- scandium iridium tungsten oxide Sc17Ir6WO36 (P1): r²SCAN cell volume V (Z = 1) 703.8 Å³
- orthorhombic Mo3Sc2O12: r²SCAN volume of the unit cell (68 atoms) 1236 Å³
- barium strontium indium carbide Ba2SrInC (P4/mmm): r²SCAN unit cell volume (Z = 1) 173.8 Å³, volume per atom 34.77 Å³
- Ti-Pd-Pt compound Ti2Pd3Pt3 (P63/mmc): r²SCAN volume of the unit cell 238.2 Å³, number of atoms in the cell 16, volume per atom 14.89 Å³
- WNi3Rh (P21/m): r²SCAN unit-cell volume (Z = 2) 120.8 Å³
- Sc-Ir-Pt compound ScIrPt2 (P4/mmm): r²SCAN unit cell volume (4 atoms) 61.76 Å³
- indium gallium aluminum arsenide InGa2AlAs4 (P-42m): HSEsol volume of the conventional unit cell 188.4 Å³, number of formula units Z 1
- scandium oxide Sc2O3 (C2/m): GGA-PBEsol unit-cell volume 238.5 Å³, number of atoms in the cell 20
- CoSi2 (I4/mcm): TM cell volume V 140.7 Å³, number of formula units Z 4
- Ta3Zr2C5 (I4/mmm): PET-MAD-S 1.6 (machine-learned potential) unit cell volume (Z = 2) 237.4 Å³, volume per atom 11.87 Å³
- Mg3Se2S (Immm): r2SCAN+rVV10 unit cell volume 231.2 Å³, number of atoms in the cell 12
- LuAlN2 (P4/mmm): GGA-PBEsol conventional cell volume 44.45 Å³, number of formula units Z 1, volume per atom 11.11 Å³
- hafnium molybdenum nitride HfMoN (P3m1): TPSS unit cell volume 41.16 Å³, number of formula units Z 1
- BiMnInO6 (P-31c): r2SCAN+U unit cell volume 213.5 Å³, number of atoms in the cell 18
- Cd6La2SiGe (Amm2): HSE volume of the unit cell 475.7 Å³, number of formula units Z 2
- AlInPSb (Pm): GGA-PBEsol unit cell volume 217.0 Å³, number of formula units Z 2, volume per atom 27.13 Å³
- Si3P4 (P63/m): GGA-PBE unit cell volume 306.4 Å³, number of atoms in the cell 14
- Ni3AsS (Pmc21): r²SCAN cell volume 137.7 Å³, number of formula units Z 2
- lutetium rhodium boride Lu2Rh5B4 (Fmmm): SOGGA11 conventional cell volume 592.8 Å³, number of formula units Z 4, volume per atom 13.47 Å³
- hafnium niobium boride HfNbB4 (Pmmm): PET-OMAD-S (machine-learned potential) cell volume (Z = 1) 56.30 Å³
- rubidium potassium lithium phosphide RbKLiP (P63mc): GGA-PBEsol unit cell volume 252.7 Å³, number of atoms in the cell 8, volume per atom 31.59 Å³
- lanthanum silver sulfide La5AgS8 (F-43m): GGA-PBEsol unit cell volume (56 atoms) 1628 Å³
- SiRu (R-3m): SevenNet-0 (machine-learned potential) volume of the conventional unit cell (hexagonal axes, Z = 3) 82.04 Å³
- AlNiP (P4/nmm): OFR2 volume of the conventional unit cell 78.35 Å³, number of atoms in the cell 6